DFT results

compound & symmetry & theory & basal-plane resistivity due to electron-phonon scattering at 300 K [micro-ohm cm] & phonon resistivity ρ$_{ph}$ parallel to c at T = 300 K [micro-ohm cm] & e-ph coupling constant & electron mean free path (EMFP) at 300 K [nm] \\
\hline
Al2 Co1 Cu1 & P4/mmm & r2SCAN meta-GGA & 11.61 & 18.22 & 0.354 & 8.863 \\
Ga2 Ni4 Y1 Zr1 & P$\bar{6}$m2 & r2SCAN meta-GGA & 20.39 & 56.85 & 0.415 & 4.929 \\